Calculated properties

When HgZn2S2Te (P3m1) is calculated with mBJ, the electron effective mass is 0.19 m_0.
When InMgRh2 (P4/mmm, No. 123) is calculated with DFT (r2SCAN), the ρ(300 K) is 4.2 μΩ cm.
We ran DFT (r2SCAN) on ZnGaAlSe4 (I-4) and found that its highest thickness-shear piezoelectric coupling K² is 0.2 %, its largest effective transverse piezoelectric coefficient of a clamped film is 0.09 C m⁻² and its maximum energy harvesting figure of merit is 0.09 GPa.
When Mg5P4Sr (P-3m1, No. 164) is calculated with hybrid DFT (HSE06), the calculated smallest direct band-gap energy E_g,dir is 2.64 eV, the calculated E_g^SOC is 1.88 eV, the ρ is 2.61 g/cm³ and the decomposition energy ΔE_d (compound minus competing phases) is 22 meV per atom.
We ran WC on As2CuMg2O8 (P-1, No. 2) and found that its highest spin moment of any atom is 0.617 μ_B.
We ran DFT (r2SCAN) on Fe3Ir5 (Cmmm) and found that its bulk modulus B is 276 GPa.
When cubic Cu3VS4(110) on an orthorhombic Si2N2O(110) substrate is calculated with r²SCAN+rVV10 with HSE06 band edges, the VBO (Cu3VS4 − Si2N2O) is 1.23 eV and the CBO (Cu3VS4 − Si2N2O) is -3.42 eV.
When an Al-on-Te antisite defect in AlO6ScTe (P-31c, No. 163) (under the most favorable growth conditions for the defect) is calculated with r²SCAN with HSE06 band edges (remark: further charges may be stable), the defect formation energy of the 0 charge state for E_F at the valence band edge is 5.09 eV, the defect formation energy of the -1 charge state for E_F at the valence band edge is 6.96 eV, the defect formation energy of the -2 charge state for E_F at the valence band edge is 8.57 eV and the defect formation energy of the -3 charge state for E_F at the valence band edge is 11.02 eV.
When Pt5RuTi2 (Pbam, No. 55) is calculated with DFT (r2SCAN), the mean net atomic charge of Ti from Bader analysis is 1.65 e, the mean net atomic charge of Ru from Bader analysis is -0.12 e and the mean net atomic charge of Pt from Bader analysis is -0.64 e.
When a Mg atom occupying a Ga lattice site in Ga2S3 (gallium(III) sulfide) (Imm2, No. 44) is calculated with DD-RSH-CAM (remark: further charges may be stable), the transition level ε(+/-) measured from the VBM is 0.93 eV and the transition level ε(+/-) measured down from the CBM is 2.22 eV.
When chalcopyrite CuAlTe2(001) with a hexagonal LaZn5(10-10) overlayer is calculated with r²SCAN+rVV10 (remark: this method failed a lab check: work of separation), the ideal work of separation is 1.63 J m⁻².
When Ba4OCl6 (barium oxychloride) (P63mc, No. 186) is calculated with r²SCAN+rVV10, the enthalpy of formation is -3.05 eV/atom.
We ran DFT (r2SCAN) on the 119Sn Mössbauer effect in FeLa6Sn2 (P-62m, No. 189) and found that its Sn Mössbauer shift δ (w.r.t. CaSnO3 or SnO2) is 1.84 mm/s, its ΔE_Q(Sn) is 0.06 mm/s, its electric field gradient V_zz at Sn is -0.73 ×10²¹ V/m² and its EFG asymmetry parameter η at the Sn site is 0.49.
We ran DFT (r2SCAN) on AcAlIO6 (P312, No. 149) and found that its m(I) is 0.11 μ_B and its m(O) is 0.12 μ_B.
When Sr4Bi3SbO14 (C2/m) is calculated with DFT (PBEsol), the V/N is 14.8 Å³/atom.
We ran DFT (r2SCAN) on IrSSi (P21/c, No. 14) (absolute temperature 600 K) and found that its κ_L along a is 12 W/m-K, its LTC along the b-axis is 15 W/m-K and its κ_lat (c axis) is 13 W/m-K.